Calculated properties

Calculations on amorphous Ge$_{0.46}$S$_{0.35}$Se$_{0.19}$ with r2SCAN+rVV10 (remark: a learned potential made the glass) yield a gravimetric density of 3.901 g cm⁻³, a modulus of elasticity in tension of 30.617 GPa, an average CN of 2.897, an average distance between bonded atoms of 2.370 Å and a per-atom formation energy of -0.180 eV/atom. With r2SCAN+rVV10, we obtain for tetragonal Sc$_{2}$BaAs$_{2}$ [I4/mmm] a volumetric mass density of 4.69 g cm⁻³. With r2SCAN, we obtain for RuAl6 [Cmcm] a volumetric mass density of 4.02 g cm⁻³. Calculations on tetragonal PdB$_{2}$O$_{4}$ [I-42d] with r2SCAN yield a volumetric mass density of 4.91 g cm⁻³, a ΔE vs. competing phases of -10 meV atom⁻¹ and an E$_{coh}$ of 5.97 eV/atom. Experimentally, it has a density of 4.92 g/cm³ (CuB2O4 type, single crystal, calculated from lattice parameters, X-ray). Calculations on trigonal Bi$_{4}$SnCr$_{2}$ [P-3m1] with r2SCAN+rVV10 yield a volumetric mass density of 9.07 g cm⁻³, a ΔE vs. competing phases of 56 meV atom⁻¹, an E$_{coh}$ of 2.97 eV/atom and a N(E$_{F}$) of 0.33 per eV per atom. Calculations on monoclinic In$_{2}$ZnSiN$_{4}$ [Pc] with r2SCAN yield a volumetric mass density of 6.21 g cm⁻³, a ΔE vs. competing phases of 29 meV atom⁻¹ and an E$_{coh}$ of 4.27 eV/atom. Calculations on orthorhombic In$_{2}$AsPS$_{6}$ [Pmmm] with HSE06 yield a volumetric mass density of 3.274 g cm⁻³, a mean nearest-neighbour (NN) spacing of 2.313 Å, a lattice parameter a of 7.190 Å, a b-axis lattice constant of 8.138 Å and a unit cell dimension c of 9.152 Å. With r2SCAN+rVV10, we obtain for GeS4 [P21/c] a volumetric mass density of 2.56 g cm⁻³, a ΔE vs. competing phases of 7 meV atom⁻¹ and an E$_{coh}$ of 3.51 eV/atom.